{"formula": "GdBiCr2O8", "sg": "Imm2", "case": "(010) surface", "xc": "r²SCAN+U", "surface ionization energy [eV]": 5.62}
{"formula": "ZnWO3F2", "sg": "Cmcm, #63", "case": "substitutional Cl impurity at the O site (Cl_O), on the 8f position with (x, y, z) = (0, 0.16, 0.11)", "xc": "r²SCAN with HSE06 band edges", "unpaired electrons (charge +1)": 0.00, "unpaired electrons (charge 0)": 1}
{"formula": "Pd3PtIn4", "sg": "R3, #146", "xc": "r²SCAN", "remark": "metallic, and in good metals electrons carry most of the heat", "bulk over shear modulus": 3.49, "longitudinal sound speed [km/s]": 4.02, "transverse sound speed [km/s]": 1.83, "mean sound speed [km/s]": 2.06, "Debye temperature [K]": 235, "minimum lattice thermal conductivity [W/(m K)]": 0.62}
{"formula": "IrPS", "sg": "P213", "xc": "r²SCAN", "shear modulus [GPa]": 139, "Young's modulus [GPa]": 341, "Poisson ratio": 0.22, "density [g/cm³]": 9.31, "hydrostatic bulk modulus [GPa]": 204, "universal anisotropy index": 0.34, "observed": "IrPS (pyrite type): density 9.4 g/cm³ (298 K, X-ray density)"}
{"formula": "Ti8Nb2CrSb5", "sg": "I422", "xc": "r²SCAN", "states at the Fermi level per eV per atom of its element (Ti 3d)": 1.09, "states at the Fermi level per eV per atom of its element (Nb 4d)": 0.89, "states at the Fermi level per eV per atom of its element (Cr 3d)": 0.88, "states at the Fermi level per eV per atom of its element (Sb 5s)": 0.012, "states at the Fermi level per eV per atom of its element (Sb 5p)": 0.092}
{"formula": "C4O2S4", "sg": "P21/c, #14", "xc": "TASK", "theoretical band gap [eV]": 3.30}
{"formula": "Y2Mn2GeSiC", "sg": "Cm, #8", "xc": "r²SCAN", "elastic constant (C46) [GPa]": 3.9}
{"formula": "AgInUTe3", "sg": "Cmcm, #63", "xc": "r²SCAN+rVV10", "magnetic moment [μB per atom]": 0.00}
{"formula": "PuZn2P2", "sg": "P-3m1, #164", "xc": "r²SCAN", "resistivity times mean free path along worst axis [×10⁻¹⁶ Ω m²]": 165, "spin polarisation of current [%]": 32}
{"formula": "YNiPuO6", "sg": "P-31c, #163", "xc": "r²SCAN+U", "mean Bader basin volume (Y) [Å³]": 12.8, "mean Bader basin volume (Ni) [Å³]": 8.7, "mean Bader basin volume (Pu) [Å³]": 12.8, "mean Bader basin volume (O) [Å³]": 13.8}
{"formula": "Ba5AuBi2O", "sg": "P4/mmm, #123", "xc": "r²SCAN+rVV10", "elastic constant (C11) [GPa]": 66.7, "elastic constant (C12) [GPa]": 20.3, "elastic constant (C13) [GPa]": 18.4, "elastic constant (C33) [GPa]": 63.6, "elastic constant (C44) [GPa]": 11.0, "elastic constant (C66) [GPa]": 23.2}
{"formula": "Hf2CuPb", "sg": "P4/nmm, #129", "xc": "r²SCAN+rVV10", "magnetic moment [μB per atom]": 0.00}